Simulation summary

crystal, space group, theory, total spin moment [μB per formula unit]
FeIr₂Rh, I4/mmm, r2SCAN+rVV10, 3.47